Calculated properties

r2SCAN+rVV10 predicts that C21H14F2OS (P21) has a valence-band hole effective mass at an angle of 2° to c of 2.8 m_e, a hole effective mass along b of 4.6 m_e and a hole effective mass at 2 degrees from the direction perpendicular to the bc plane of 38 m_e.
r2SCAN+rVV10 shifted to the HSE06 gap predicts that NaLiY2Te4 (P2/m) has a computed blueshift of the absorption onset from the bandgap of 1.07 eV, a photon energy at which the direct absorption coefficient reaches 10 μm⁻¹ of 2.94 eV, a direct contribution to the absorption coefficient at 589 nm of 0.00 per μm and an ideal PCE at 0.5 μm absorber thickness (direct transitions only) of 4.0 %.
r2SCAN shifted to the HSE06 gap gives CsK2PaF8 (I-4m2) a RI (long-wavelength limit) of 1.49, an ε_inf of 2.21, a refractive index at 589 nm of 1.50, an optical birefringence (λ → ∞) of 0.003, a refractive-index anisotropy at 589 nm of 0.003 and an Abbe number Vd of 63.
hybrid DFT (HSE06) predicts that diffusion of interstitial platinum in zinc-blende gallium antimonide (neutral charge state) has an energy barrier for migration in three dimensions of 0.53 eV.
G0W0 with spin-orbit coupling gives Mg2Zn3SeS4 (I-4m2) a computed VBM–CBM gap of 4.01 eV.
r2SCAN+U gives FrEu2Cr2F11 (I4/mmm) a Fermi-level DOS including spin-orbit effects of 1.11 per eV per atom.
DFT (r2SCAN) predicts that Y3CSe2 (Fddd) has an electronic DOS at the Fermi energy of 0.28 per eV per atom.
DFT (r2SCAN) gives MgRhIrIn (F-43m) a bare plasma frequency ωpl of 6.08 eV, a root-mean-square Fermi velocity of 8.82 ×10⁵ m/s and a λ × ρ0 of 11.9 ×10⁻¹⁶ Ω m².
PET-OMat-S (machine-learned potential) predicts that Ti2TaSn (P4/mmm) has a cell volume per atom of 18.3 Å³/atom.
r2SCAN+rVV10 gives Cs3Ag2I7 (I4/mmm) a bare plasma frequency ωpl of 2.19 eV, a root-mean-square Fermi velocity of 5.87 ×10⁵ m/s, a λ × ρ0 of 61.5 ×10⁻¹⁶ Ω m², a minimum plasma energy ħω_p of 0.33 eV, a Drude plasma energy (maximum over directions) of 2.67 eV and a ρλ product along the best axis of 41.4 ×10⁻¹⁶ Ω m².
hybrid DFT (HSE06) predicts that PbHgS2 (P3m1) has a computed smallest direct gap of 1.352 eV.
r2SCAN+U shifted to the HSE06 gap gives Ba3MnPu2O9 (P-3m1) an ordinary refractive index at 589 nm of 2.99 and a real part of the refractive index for E ∥ c at 589 nm of 3.08.
DFT (r2SCAN) gives LaPdIn5 (P4/mmm) a bulk elastic modulus of 66 GPa.
r2SCAN+rVV10 gives RhGeTe4 (C2/m) a cell volume per atom of 25.5 Å³/atom.
r2SCAN+SOC predicts that holes in the valence band of In2Te2Se (Cc) has a peak thermoelectric power factor per relaxation time at 300 K for a thermopower magnitude of 100 μV/K or more of 5.4 ×10¹⁰ W/(m K² s).
hybrid DFT (HSE06) gives Ti2Co (I4/mmm) (at p = 4 GPa) a lowest optical-branch frequency at the BZ center (negative for an imaginary mode) of 237.0 1/cm.
rev-vdW-DF2 predicts that VSn2TaTe7Se (Pm) has a density of electronic states g(E) within roughly 0.4 eV on either side of the Fermi level of 0.546 states/eV per atom.
DFT (PBEsol) predicts that BeCd3S2Se2 (R3m) has a density of electronic states g(E) within roughly 0.2 eV on either side of the Fermi level of 0.123 states/eV per atom.
DFT (r2SCAN) predicts that Sc4CoPdCu2 (R-3m) has a partial DOS of Sc 3d states at EF per eV and Sc atom of 0.70, a partial DOS of Co 3d states at EF per eV and Co atom of 0.33, a partial DOS of Pd 4d states at EF per eV and Pd atom of 0.16 and a partial DOS of Cu 3d states at EF per eV and Cu atom of 0.13.
DFT (r2SCAN) gives a neutral Ti vacancy in NiTi3S6 (P-31c) (site 2b at 0 0 0, Ti-rich) an unrelaxed E_form of 5.15 eV.
r2SCAN+SOC predicts that Hg2CdSe2S (Cmc2_1) (remark: The undoped crystal's own electrons and holes change the coefficient by 10 μV/K or more up to 10¹⁹ per cm³ at 300 K, up to 10¹⁹ at 600 K and up to 10²⁰ at 900 K, and the second set's often at heavier doping and lower temperature too. Those values, of which some even have their sign reversed, hang on the gap, and on giving electrons and holes the same relaxation time. r2SCAN usually makes a gap too narrow. HSE06 gives these bands a gap of 0.54 eV) has a Seebeck coefficient Sa of the undoped material at 300 K of -132 μV K⁻¹, a Seebeck coefficient Sa of the undoped material at 600 K of -102 μV K⁻¹, a Seebeck coefficient Sa of the undoped material at 900 K of -92 μV K⁻¹, a thermopower S (undoped, b direction, 300 K) of -136 μV K⁻¹, a thermopower S (undoped, b direction, 600 K) of -103 μV K⁻¹ and a thermopower S (undoped, b direction, 900 K) of -91 μV K⁻¹.
DFT (r2SCAN) gives Pt4AlSi (P4/mmm) a bulk elastic modulus of 212 GPa.
PBE0 gives Sr on Hf's site next to Y on Zr's site in HfZrO4 (Pc) (an ordered alloy) a pair binding energy ((Sr_Hf-Y_Zr) (q = -1) formed from Sr_Hf (q = 0) + Y_Zr (q = -1), energy cost of separating the pair) of 0.10 eV and a pair binding energy ((Sr_Hf-Y_Zr) (q = -3) formed from Sr_Hf (q = -2) + Y_Zr (q = -1), energy cost of separating the pair) of -0.25 eV.
DFT (r2SCAN) predicts that CaPdCd (Pnma) has a shear modulus of 21.9 GPa, a Young's modulus of elasticity of 58.9 GPa, a Poisson ratio (ν) of 0.35, a ρ of 6.42 g cm⁻³, a bulk modulus (K) of 63.7 GPa and an AU of 0.61.